DFT results

compound & space group & theory & vibrational entropy (50 K) [J/(mol K)] & vibrational entropy (100 K) [J/(mol K)] & vibrational entropy (200 K) [J/(mol K)] & vibrational entropy (298 K) [J/(mol K)] & vibrational entropy (600 K) [J/(mol K)] & vibrational entropy (1000 K) [J/(mol K)] & observed \\
\hline
beta-PbO$_2$ & - & DFT (r2SCAN) & 8.1 & 24.0 & 52.2 & 74.7 & 121.5 & 158.4 & standard entropy 68.6 J/(mol K) (tetragonal, 298 K) \\
CaAl$_{12}$Si$_4$O$_{27}$ & P$\bar{3}$, #147 & DFT (r2SCAN) & 9 & 53 & 251 & 480 & 1060 & 1575 & - \\
BaCaFeN$_2$ & C2/m, #12 & DFT (r2SCAN) & 12.5 & 40.0 & 91.0 & 130.5 & 209.5 & 271.5 & - \\
ordered W$_{0.5}$Mo$_{0.5}$S$_2$ & P$\bar{3}$m1, #164 & r²SCAN+rVV10 & 3.9 & 14.7 & 41.4 & 64.5 & 111.9 & 149.1 & - \\
BaPr$_2$ZnO$_5$ & I4/mcm, #140 & DFT (r2SCAN) & 19.8 & 70.2 & 165.6 & 237.6 & 381.6 & 493.2 & - \\
RbSF$_5$ & Pnma, #62 & DFT (r2SCAN) & 38.5 & 84.7 & 155.4 & 207.9 & 317.1 & 403.2 & - \\
SrMgV(PO$_4$)$_2$ & P$\bar{1}$, #2 & r²SCAN+U & 13 & 53 & 142 & 218 & 395 & 547 & - \\
Rb$_2$Ba$_6$Sb$_5$HO & I4/mcm, #140 & r²SCAN+rVV10 & 146 & 324 & 546 & 686 & 939 & 1128 & - \\
K$_3$VO$_3$S & P2$_1$/m, #11 & DFT (r2SCAN) & 28.8 & 86.4 & 177.6 & 240.8 & 366.4 & 464.8 & - \\
TiAsTe & Immm, #71 & DFT (r2SCAN) & 7.2 & 29.4 & 68.4 & 95.4 & 146.1 & 183.9 & - \\
La4Bi2O9 & P1 & DFT (r2SCAN) & 51 & 141 & 298 & 418 & 658 & 846 & - \\
CsTi2Cl7 & P2/c & r²SCAN+U+rVV10 & 50 & 131 & 260 & 349 & 516 & 642 & - \\
Na$_2$CoGeO$_4$ & Pmn2$_1$, #31 & r²SCAN+U & 11.2 & 42.4 & 110.4 & 167.2 & 288.0 & 385.6 & - \\
MgTeO$_4$ & P2/c, #13 & DFT (r2SCAN) & 3.0 & 16.2 & 54.6 & 91.8 & 177.6 & 249.6 & - \\
Co3InSnS2 & R-3m & DFT (r2SCAN) & 18.9 & 63.0 & 143.5 & 202.3 & 317.8 & 405.3 & - \\
orthopyroxene-type CoSiO$_3$ & - & r²SCAN+U & 3.5 & 16.5 & 48.5 & 78.0 & 146.5 & 205.5 & - \\
TaOBr$_3$ & C2/m, #12 & r²SCAN+rVV10 & 33.5 & 77.5 & 142.0 & 186.0 & 268.5 & 331.0 & - \\
Ho$_2$Se$_3$ & Fddd, #70 & r²SCAN+rVV10 & 27.0 & 77.5 & 151.0 & 198.0 & 283.5 & 347.0 & - \\
CuAl$_2$O$_4$ & I4$_1$/amd, #141 & DFT (r2SCAN) & 5.6 & 18.9 & 58.8 & 100.1 & 199.5 & 282.8 & CuAl2O4 (Fd-3m): standard entropy 111.3 J/(mol K) (298 K) \\
TeO$_3$ & Pnma, #62 & DFT (r2SCAN) & 2.0 & 11.6 & 38.8 & 64.0 & 121.2 & 169.2 & TeO3 (R-3c): standard entropy 63.48 J/(mol K) (298 K) \\
alpha-HgI$_2$ & P4$_2$/nmc, #137 & r²SCAN+rVV10 & 54.6 & 96.6 & 145.2 & 174.6 & 226.5 & 264.6 & standard entropy 180 J/(mol K) (298 K) \\
Nb$_3$Te$_4$ & P6$_3$/m, #176 & r²SCAN+rVV10 & 29.4 & 91.7 & 189.7 & 254.8 & 373.8 & 462.7 & - \\
LiMg2ReN4 & Pmn21 & DFT (r2SCAN) & 6.4 & 27.2 & 80.0 & 129.6 & 243.2 & 338.4 & - \\
FNbO3Zn & C2/m & DFT (r2SCAN) & 8.4 & 31.8 & 84.0 & 126.6 & 217.2 & 290.4 & - \\